Task: estimate the Boltzmann equation in r2SCAN, with Sb's mass set to 209 result for Ga1 O3 Sb1 [P21/c, no. 14] (temperature: 300, mass of: Sb, mass: 209.0).
Answer: mean lattice thermal conductivity at 300 K by the Boltzmann equation in r2SCAN, with one element's mass changed 4.19 W/(m K), lattice thermal conductivity in its best direction at 300 K by the Boltzmann equation in r2SCAN, with one element's mass changed 4.76 W/(m K), lattice thermal conductivity in its worst direction at 300 K by the Boltzmann equation in r2SCAN, with one element's mass changed 3.20 W/(m K), ratio of the best direction's lattice thermal conductivity to the worst's at 300 K by the Boltzmann equation in r2SCAN, with one element's mass changed 1.49, mean lattice thermal conductivity with one isotope of each element at 300 K by the Boltzmann equation in r2SCAN, with one element's mass changed 4.20 W/(m K) and mean width of the phonons, as a share of their frequency, at 300 K by the Boltzmann equation in r2SCAN, with one element's mass changed 2.33 %